First-principles data

Compound & Symmetry & Functional & Remark & Result \\
\hline
MgBe3S4 (magnesium beryllium sulfide) & Pmn2_1 & DFT-HSE06 & - & total magnetic moment 0.00 μB per formula unit \\
MnZnSi2O6 & C2/c & DFT-r2SCAN & - & magnetic moment 0.00 μB per formula unit \\
HfZrSnO6 (hafnium zirconium tin oxide) & P4_2nm & r²SCAN+rVV10 & - & magnetic moment per formula unit 0.00 μB \\
RbLiSe & P4/nmm & DFT-r2SCAN & - & net magnetic moment 0.00 μB per formula unit \\
Ti3Nb2Mo & P21/m & DFT-r2SCAN & - & total spin moment 0.00 μB per formula unit \\
Ca3Bi6Te2Cl8 & R-3m & r²SCAN+rVV10 & - & net magnetisation per formula unit 0.00 μB \\
intermetallic TaFe4Co & F-43m & DFT-r2SCAN & - & total magnetic moment 9.93 μB/formula unit \\
intermetallic FeAl & Pm-3m & PW91 & other calculations of this phase find no net moment & magnetic moment 0.70 μB per formula unit \\
intermetallic NbCoGa2 & P4/mmm & DFT-HSE06 & other calculations of this phase find no net moment & magnetic moment 1.10 μB per formula unit \\
Ru2ZnGa4Ge (ruthenium zinc gallium germanide) & P4_2/m & DFT-HSE06 & - & magnetic moment per formula unit 0.00 μB \\
RuPtBe2 & Fm-3m & DFT-PBEsol & - & magnetic moment per formula unit 0.00 μB \\
Ta5Se8 (tantalum selenide) & P-3m1 & optB86b-vdW & - & net magnetisation per formula unit 1.34 μB \\
NaMn3O4 & C2/m & DFT-r2SCAN & - & total magnetic moment 0.00 μB per formula unit \\
Cs2PtS2 (cesium platinum sulfide) & Immm & r²SCAN+rVV10 & - & total magnetic moment 0.00 μB per formula unit \\
KLaSn2O6 (potassium lanthanum tin oxide) & Pmn2_1 & DFT-r2SCAN & - & total spin moment per formula unit 0.00 μB \\
tetragonal Mn2B & - & PBE+D3 & in its own antiferromagnetic order & magnetic moment 0.00 μB/formula unit \\